Simulation summary

With r2SCAN+SOC, we obtain for Cd2OTe (I-42d) (remark: The undoped crystal's own electrons and holes change the coefficient by 10 μV/K or more up to 10²⁰ per cm³ at 300 K, up to 10²⁰ at 600 K and up to 10²¹ at 900 K, and the second set's often at heavier doping and lower temperature too. Those values, of which some even have their sign reversed, hang on the gap, and on giving electrons and holes the same relaxation time. r2SCAN usually makes a gap too narrow. HSE06 gives these bands a gap of 0.41 eV) an intrinsic conductivity per unit relaxation time (σ/τ) at T = 300 K of 0.78 ×10¹⁸ per Ω m s, an intrinsic conductivity per unit relaxation time (σ/τ) at T = 600 K of 2.4 ×10¹⁸ per Ω m s and an intrinsic conductivity per unit relaxation time (σ/τ) at T = 900 K of 4.4 ×10¹⁸ per Ω m s.

With PET-OMat-S (machine-learned potential), we obtain for TbCuP$_2$ (#119) a bulk elastic modulus of 99 GPa.

Calculations on Fe$_6$CAs$_2$ (#162) (at 10 GPa) with r²SCAN yield a D(E) averaged from about 0.2 eV below to about 0.2 eV above E$_F$ of 0.762 states/eV per atom, a spin polarization near the Fermi level of -35.17 % and a highest spin moment of any atom of 2.159 μB.

With r²SCAN, we obtain for CoAl2 (Fd-3m) a ħω_p of 3.56 eV, a Fermi-surface rms average of v$_F$ of 3.58 ×10⁵ m/s and a resistivity–mean free path product (ρλ) of 14.3 ×10⁻¹⁶ Ω m².

With r²SCAN, we obtain for Si substituting for Ga (10-fold site) in ScFeGa3 (Pm-3m) (1 in 18) a substitution energy of -0.2 eV.

Calculations on PbTi$_2$O$_6$ (#162) with r²SCAN yield a modulus of elasticity in shear of 87 GPa and a Young's modulus of 225 GPa.

With r²SCAN, we obtain for Nb$_2$VSi$_2$ (#127) an electric field gradient V$_{zz}$ at Nb of 1.58 ×10²¹ V/m², an asymmetry parameter η of the Nb EFG tensor of 0.07, a modulus of the niobium nuclear quadrupole coupling e²Qq/h of 12.2 MHz, a maximum niobium nuclear quadrupole resonance (NQR) frequency of 2.04 MHz, an electric field gradient V$_{zz}$ at V of 1.07 ×10²¹ V/m² and an asymmetry parameter η of the V EFG tensor of 0.00.

Calculations on La$_2$PtP$_2$ (#194) with r²SCAN yield a La 5d PDOS at E$_F$ (states/eV/La atom) of 0.34, a La 4f PDOS at E$_F$ (states/eV/La atom) of 0.026, a Pt 5d PDOS at E$_F$ (states/eV/Pt atom) of 0.12 and a P 3p PDOS at E$_F$ (states/eV/P atom) of 0.085.

Calculations on CsAl(NH2)4 (P4/n) with HSE yield an ion-clamped dielectric constant of 2.73, a refractive index (RI) of 1.65, an optical anisotropy Δn of 0.033, a below-gap reflectance of 0.061 and an α$_e$ of 12.4 Å³ per formula unit.

Calculations on Ta2RhPt (I4/mmm) with r²SCAN yield an asymmetry parameter η of the Ta EFG tensor of 0.00, an electric field gradient V$_{zz}$ at Rh of -2.97 ×10²¹ V/m² and an asymmetry parameter η of the Rh EFG tensor of 0.00.

Calculations on Sc$_2$Ga$_2$InN$_5$ (#71) with PBE0 yield a G$_{Hill}$ of 132.7 GPa, an aggregate Young's modulus Y (VRH) of 330.6 GPa, a highest Gamma-point phonon wavenumber of the calculated cell of 695.2 1/cm, a ν$_{VRH}$ of 0.246, an isotropic aggregate V$_P$ of 7.878 km s⁻¹ and a transverse elastic wave velocity in the polycrystal of 4.573 km s⁻¹.

Calculations on RuPd$_2$NiSi$_4$ (#6) (-1% uniaxial strain along [010]) with GGA-PBEsol yield a D(E) averaged from about 0.2 eV below to about 0.2 eV above E$_F$ of 0.225 states/eV per atom, an E$_{strain}$ of 0.506 meV/atom and a tension-positive uniaxial stress of -1.357 GPa.